Calculated properties

rev-vdW-DF2 predicts that HfNbVSi6 (No. 3) has a cell volume of 131.7 Å³ and a number of formula units Z of 1.

DFT-PBEsol predicts that Sn2Si3 (Cm) has a conventional cell volume of 500.9 Å³ and a number of atoms in the cell of 20.

DFT-r2SCAN gives La3InO (No. 123) a volume of the unit cell of 130.3 Å³ and a number of formula units Z of 1.

DFT-PBEsol gives Li2YScSe2S2 (No. 10) a volume of the conventional unit cell (Z = 1) of 158.4 Å³.

DFT-PBEsol predicts that S (No. 154) (remark: doubtful) has a conventional cell volume of 74.74 Å³, a number of atoms in the cell of 3 and a volume per atom of 24.91 Å³.

DFT-r2SCAN gives LaMgAg (P-62m) a cell volume V (Z = 3) of 237.0 Å³ and a volume per atom of 26.33 Å³.

DFT-r2SCAN gives Fe2Be (No. 140) a unit-cell volume (12 atoms) of 122.4 Å³.

r²SCAN+rVV10 predicts that Bi2GeSe4 (No. 160) has a unit cell volume (hexagonal axes, Z = 3) of 573.3 Å³ and a volume per atom of 27.30 Å³.

DFT-r2SCAN predicts that Li3Pb4 (P4/mmm) has a unit cell volume (7 atoms) of 167.3 Å³.

r²SCAN+D4 gives 1T-NbTe2 a unit-cell volume (Z = 1) of 82.77 Å³.

DFT-r2SCAN gives ordered Mg0.5Zn0.5O (No. 166) a conventional cell volume (hexagonal axes) of 114.1 Å³, a number of atoms in the cell of 12 and a volume per atom of 9.504 Å³.

DFT-r2SCAN predicts that Ga2AlB2As5 (Cm) has a volume of the conventional unit cell of 377.3 Å³ and a number of atoms in the cell of 20.